With PBEsol, we obtain for zircon DyVO<sub>4</sub> a unit cell volume of 314.6 Å³ and a number of atoms in the cell of 24. With PET-OMat-S (machine-learned potential), we obtain for Mn<sub>3</sub>Ni<sub>3</sub>Cd<sub>2</sub>C<sub>2</sub> in P4mm a unit cell volume (10 atoms) of 119.4 Å³. Calculations on MnNi<sub>2</sub>InN in P4/mmm with r2SCAN yield a unit cell volume of 59.80 Å³, a number of formula units Z of 1 and a volume per atom of 11.96 Å³. Calculations on ordered W<sub>0.75</sub>Mo<sub>0.25</sub>Si<sub>2</sub> in Cmmm with PET-OMAD-S (machine-learned potential) yield a unit cell volume (24 atoms) of 320.4 Å³. With r2SCAN, we obtain for LaScHfO<sub>5</sub> in C2/m a unit cell volume (32 atoms) of 433.9 Å³. With PBEsol, we obtain for YPdBe<sub>3</sub> in I4mm a unit cell volume of 138.8 Å³ and a number of formula units Z of 2. With PBEsol, we obtain for WTi<sub>3</sub>N<sub>4</sub> in P3m1 a unit cell volume (Z = 1) of 94.25 Å³. Calculations on ZrS<sub>5</sub> in Cmcm with vdW-DF3-opt2 yield a unit cell volume of 528.0 Å³, a number of formula units Z of 4 and a volume per atom of 22.00 Å³. Calculations on Ta<sub>5</sub>ZrC<sub>3</sub>Si<sub>3</sub> in Cm with PBEsol yield a unit cell volume (24 atoms) of 336.1 Å³. Calculations on LuTaO<sub>4</sub> in I4<sub>1</sub>md with PBE yield a unit cell volume of 315.5 Å³ and a number of atoms in the cell of 24. Calculations on ferruccite (NaBF<sub>4</sub>) in Cmcm with PET-MAD-S 1.6 (machine-learned potential) yield a unit cell volume (Z = 4) of 277.8 Å³. Calculations on CoSnO3 in R-3 with rigid-ion Morse (force field) (remark: not the ground state) yield a unit cell volume (hexagonal axes) of 344.7 Å³ and a number of formula units Z of 6. Calculations on Ga<sub>2</sub>TeS<sub>2</sub> in I4<sub>1</sub>md with PBEsol yield a unit cell volume (20 atoms) of 504.2 Å³. With r2SCAN, we obtain for Cd<sub>3</sub>PbSTe<sub>3</sub> in P3m1 a unit cell volume (Z = 1) of 280.4 Å³. Calculations on Zr<sub>4</sub>C<sub>3</sub> in R-3m with PBEsol yield a unit cell volume (hexagonal axes) of 305.2 Å³, a number of formula units Z of 3 and a volume per atom of 14.53 Å³. With r2SCAN, we obtain for YIrSb in Pnma a unit cell volume of 254.6 Å³ and a number of atoms in the cell of 12. Calculations on ordered InAs<sub>0.875</sub>Sb<sub>0.125</sub> in R3 with SevenNet-0 (machine-learned potential) yield a unit cell volume (hexagonal axes, 48 atoms) of 1330 Å³. Calculations on Al5GaP6 in P31m with PET-MAD-S 1.6 (machine-learned potential) yield a unit cell volume of 246.5 Å³ and a number of formula units Z of 1. With r2SCAN, we obtain for La2Pt3AlSn4 in P-4m2 a unit cell volume (10 atoms) of 228.4 Å³. Calculations on Ca<sub>2</sub>(O<sub>2</sub>)Cl<sub>2</sub> in C2/m with r2SCAN yield a unit cell volume of 240.5 Å³ and a number of atoms in the cell of 12. With r2SCAN, we obtain for La4ZnGa3 in I4/mmm a unit cell volume (Z = 2) of 429.6 Å³. Calculations on Ti2HfVSi8 in C222 with PET-MAD-S 1.6 (machine-learned potential) yield a unit cell volume (Z = 2) of 337.0 Å³. Calculations on AgNbOF4 in C2 with r²SCAN+rVV10 yield a unit cell volume of 194.9 Å³ and a number of formula units Z of 2. Calculations on InNiSb in F-43m with r2SCAN yield a unit cell volume of 240.4 Å³ and a number of atoms in the cell of 12.